Calculated properties

Crystal & Space group & System & Method & Remark & Heat of formation [eV per atom] & measured \\
\hline
TmTe2 & P4/nmm & - & r2SCAN+rVV10 & - & -1.28 & - \\
trigonal aluminum zirconium nitride (Al8Zr2N9) & P3m1 & - & r2SCAN meta-GGA & - & -1.55 & - \\
tetragonal Li2HgGeSe4 & I-42m & - & HSE06 hybrid DFT & - & -0.76 & - \\
orthorhombic BeGeN2 & Cmmm & - & HSE06 hybrid DFT & - & -0.64 & - \\
hexagonal thorium iridium silicide (ThIrSi) & P-6m2 & - & r2SCAN meta-GGA & - & -1.04 & - \\
tetragonal Ti2HfCN2 & I4/mmm & - & PET-OMat-S (machine-learned potential) & - & -1.47 & - \\
tetragonal cobalt uranium oxide (Co2UO6) & P4_2/mnm & non-spin-polarized & r2SCAN meta-GGA & - & -2.11 & - \\
orthorhombic sodium arsenide (NaAs) & P2_12_12_1 & - & HSEsol & - & -0.44 & formation enthalpy -96.2 kJ/mol (single crystal, 298.15 K) \\
tetragonal potassium barium magnesium fluoride (KBaMgF5) & P4/nmm & - & r2SCAN+rVV10 & - & -3.83 & - \\
tetragonal La3C2N2 & I4/mmm & - & r2SCAN+rVV10 & - & -0.88 & - \\
hexagonal SrPtSn intermetallic & P-62m & non-spin-polarized & r2SCAN meta-GGA & - & -0.88 & - \\
trigonal tantalum titanium carbide (TaTiC) & P3m1 & - & AM05+SOC & doubtful: it includes the strain energy of another functional's geometry & -0.61 & - \\
tetragonal thallium copper selenide (TlCu5Se3) & P4_2/mnm & - & r2SCAN meta-GGA & - & -0.20 & - \\
tetragonal barium titanium tin oxide (BaTi2SnO6) & P4mm & - & r2SCAN meta-GGA & - & -2.89 & - \\
orthorhombic sodium calcium arsenide (NaCaAs) & Pnma & - & r2SCAN+rVV10 & - & -1.04 & - \\
Ru2RhAl3 & P-3m1 & - & GGA-PBEsol & - & -0.81 & - \\